non-crystalline 87TiO2–7.3Ta2O5–2.8Bi2O3–2.8Ga2O3 (mol%) by r2SCAN+rVV10 (remark: a learned potential made the glass) → material density 4.928 g/cm^3, Young's modulus E 110.027 GPa, mean cation coordination number 5.595, average bond distance 1.961 Å, formation energy per atom -3.116 eV/atom
non-crystalline 43.9Nb2O5–56.1ZrO2 (mol%) by r2SCAN+rVV10 (remark: a learned potential made the glass) → minimum thermal conductivity at 300 K (Cahill-Pohl model) 0.92 W/mK, high-temperature limit of the Cahill-Pohl minimum thermal conductivity 1.0 W/mK, longitudinal sound velocity 4.97 km s⁻¹, shear sound velocity 2.73 km s⁻¹